First-principles data

r2SCAN with HSE06 band edges predicts that interstitial N (N_i) in Zn2VN3 (space group No. 36) (in equilibrium with the phases into which the crystal would decompose) has a defect formation energy at the valence band maximum (q = +1) of 1.68 eV, a defect formation energy at the valence band maximum (q = 0) of 3.11 eV and a defect formation energy at the valence band maximum (q = -1) of 4.96 eV.

r2SCAN with HSE06 band edges gives a N substitutional on O (NO) in pyrite-type SnO2 (space group No. 205) (in the growth that favours it most) (remark: further charges may be stable) a defect formation energy at the valence band maximum (q = +3) of -1.19 eV, a defect formation energy at the valence band maximum (q = +2) of 0.07 eV, a defect formation energy at the valence band maximum (q = +1) of 1.16 eV, a defect formation energy at the valence band maximum (q = 0) of 2.91 eV and a defect formation energy at the valence band maximum (q = -1) of 5.54 eV.